Calculated properties

crystal	symmetry	system	method	result	measured
tetragonal SiS2	-	-	r²SCAN	directionally averaged lattice thermal conductivity κL at room temperature 14.61 W/m-K; 300 K lattice thermal conductivity (LTC) transverse to the c axis 13.09 W/m-K; average lattice thermal conductivity of the isotopically pure crystal at room temperature 14.87 W/m-K	-
GaAl2N3	P-3m1	+2.4% shear strain between [0001] and [1-100]	PET-OMAD-S (machine-learned potential)	directionally averaged lattice thermal conductivity κL at room temperature 16.46 W/m-K; 300 K lattice thermal conductivity (LTC) transverse to the c axis 17.28 W/m-K; c-axis phonon thermal conductivity κph at room temperature 14.82 W/m-K; average lattice thermal conductivity of the isotopically pure crystal at room temperature 16.56 W/m-K	-
wurtzite BN	-	-	PET-OMat-S (machine-learned potential)	directionally averaged lattice thermal conductivity κL at room temperature 631.9 W/m-K; 300 K lattice thermal conductivity (LTC) transverse to the c axis 653.5 W/m-K; c-axis phonon thermal conductivity κph at room temperature 588.6 W/m-K; average lattice thermal conductivity of the isotopically pure crystal at room temperature 1182 W/m-K	BN (adamantine): thermal conductivity 760 W/(m K) (single crystal, 298 K); BN (hexagonal, P63/mmc): thermal conductivity 400 W/(m K) (in the basal plane, 298 K, bulk, approximate), thermal conductivity 1.7 W/(m K) (polycrystal, along c, 298 K, pyrolytic BN, textured)
LaYO3	P3m1	-1.5% biaxial strain in the (0001) plane	PET-OMat-S (machine-learned potential)	directionally averaged lattice thermal conductivity κL at room temperature 3.979 W/m-K; 300 K lattice thermal conductivity (LTC) transverse to the c axis 3.955 W/m-K; c-axis phonon thermal conductivity κph at room temperature 4.026 W/m-K; average lattice thermal conductivity of the isotopically pure crystal at room temperature 3.979 W/m-K	-
B4As3P	P-43m	-	PET-OMat-S (machine-learned potential)	directionally averaged lattice thermal conductivity κL at room temperature 303.2 W/m-K; average lattice thermal conductivity of the isotopically pure crystal at room temperature 318.5 W/m-K	-